PdSi64 (R-3m) | r2SCAN meta-GGA | ΔE_hull: 29 meV per atom | E_coh: 4.65 eV/atom | crystallographic density Dx: 2.42 g/cm3
Li3ScSe3 (R-3) | r2SCAN meta-GGA | ΔE_hull: 51 meV per atom | E_coh: 3.94 eV/atom | crystallographic density Dx: 3.52 g/cm3
Gd2GeO5 (C2/c) | r2SCAN meta-GGA | ΔE_hull: 0.0 meV per atom | E_coh: 6.36 eV/atom | crystallographic density Dx: 6.63 g/cm3 [experiment: Gd2GeO5 (P21/c): density = 7.07 g/cm³]
copper germanium sulphide (Fdd2) | r2SCAN meta-GGA | ΔE_hull: 12 meV per atom | E_coh: 3.83 eV/atom | crystallographic density Dx: 4.48 g/cm3 [experiment: Cu2GeS3 (tetragonal): density = 4.43 g/cm³ (300 K, low-temperature allotrope)]
RbNa2CuS2 (I4/mmm) | r²SCAN+rVV10 | ΔE_hull: 29 meV per atom | E_coh: 3.26 eV/atom | crystallographic density Dx: 2.71 g/cm3
Li3VS4 (P-43m) | r²SCAN+rVV10 | ΔE_hull: 33 meV per atom | E_coh: 3.99 eV/atom | crystallographic density Dx: 1.64 g/cm3
Tl3GdBr6 (C2) | r²SCAN+rVV10 | ΔE_hull: 73 meV per atom | E_coh: 3.40 eV/atom | crystallographic density Dx: 5.46 g/cm3 | formation energy per atom including spin-orbit coupling: -1.328 eV/atom
Zn2(BO3)(OH) (P21) | r2SCAN meta-GGA | ΔE_hull: 9 meV per atom | E_coh: 4.69 eV/atom | crystallographic density Dx: 3.65 g/cm3
C9H5N3 (P2_1/c) | r²SCAN+rVV10 | ΔE_hull: 285 meV per atom | E_coh: 5.48 eV/atom | crystallographic density Dx: 1.47 g/cm3
Sr8As5H (I-4) | r²SCAN+rVV10 | ΔE_hull: 44 meV per atom | E_coh: 3.64 eV/atom | crystallographic density Dx: 4.33 g/cm3
BaGeV2O8 (C2/m) | r2SCAN meta-GGA | ΔE_hull: 0.0 meV per atom | E_coh: 5.76 eV/atom | crystallographic density Dx: 4.15 g/cm3
copper silicofluoride (P-1) | r2SCAN meta-GGA | ΔE_hull: 2 meV per atom | E_coh: 4.53 eV/atom | crystallographic density Dx: 3.91 g/cm3
NaLi2UCl6 (R3) | r²SCAN+U | ΔE_hull: 44 meV per atom | crystallographic density Dx: 3.38 g/cm3
Rb5AgAs2 (P6_3/mmc) | r²SCAN+rVV10 | ΔE_hull: 6 meV per atom | E_coh: 2.12 eV/atom | crystallographic density Dx: 3.74 g/cm3
grumiplucite (Bi2HgS4) | r²SCAN+rVV10 | ΔE_hull: 0.0 meV per atom | E_coh: 3.00 eV/atom | crystallographic density Dx: 6.99 g/cm3 | formation energy per atom including spin-orbit coupling: -0.316 eV/atom [experiment: density = 7.02 g/cm³ (grumiplucite, calculated from X-ray cell)]
Y3VO7 (C222_1) | r2SCAN meta-GGA | ΔE_hull: 71 meV per atom | E_coh: 6.84 eV/atom | crystallographic density Dx: 5.12 g/cm3
Ba4La2Ti3Nb2O18 (R-3m) | r2SCAN meta-GGA | ΔE_hull: 22 meV per atom | E_coh: 6.63 eV/atom | crystallographic density Dx: 6.22 g/cm3
Na3BiCr2S6 (C2/m) | r2SCAN meta-GGA | ΔE_hull: 53 meV per atom | E_coh: 3.60 eV/atom | crystallographic density Dx: 3.99 g/cm3 | formation energy per atom including spin-orbit coupling: -1.055 eV/atom
Rb4CeNp3S8 (R-3m) | r²SCAN+rVV10 | ΔE_hull: 0.0 meV per atom | E_coh: 4.92 eV/atom | crystallographic density Dx: 5.21 g/cm3 | formation energy per atom including spin-orbit coupling: -1.911 eV/atom
Sr2InSbSe5 (Cmc2_1) | r²SCAN+rVV10 | ΔE_hull: 7 meV per atom | E_coh: 3.88 eV/atom | crystallographic density Dx: 5.38 g/cm3 | formation energy per atom including spin-orbit coupling: -1.339 eV/atom
C24H40FeN2O4 (P-1) | r²SCAN+rVV10 | ΔE_hull: 102 meV per atom | E_coh: 4.53 eV/atom | crystallographic density Dx: 1.33 g/cm3
LaAgTeSe (R-3m) | r²SCAN+rVV10 | ΔE_hull: 54 meV per atom | E_coh: 4.52 eV/atom | crystallographic density Dx: 6.45 g/cm3 | formation energy per atom including spin-orbit coupling: -1.359 eV/atom
Y6ReO12 (R-3) | r2SCAN meta-GGA | ΔE_hull: 0.0 meV per atom | E_coh: 6.96 eV/atom | crystallographic density Dx: 5.91 g/cm3 | formation energy per atom including spin-orbit coupling: -3.464 eV/atom
Ce2ScI6 (C2/m) | r²SCAN+rVV10 | ΔE_hull: 41 meV per atom | E_coh: 3.85 eV/atom | crystallographic density Dx: 5.17 g/cm3 | formation energy per atom including spin-orbit coupling: -1.426 eV/atom